Ag4CdGe2S7 (space group Cc), neutral S vacancy, site 4a at 0.16 0.34 0.54, S-rich
functional: r²SCAN
unrelaxed formation energy: 2.33 eV
change of net moment: 0.0 μB

Cu2HgSnTe2Se2 (space group C2, no. 5)
functional: r²SCAN+rVV10
free path beyond which half of the heat is carried at 300 K by the Boltzmann equation in r2SCAN: 57.2 nm
share of the heat-carrying phonons' scattering that is by four-phonon collisions at 300 K by the Boltzmann equation in r2SCAN: 24.8 %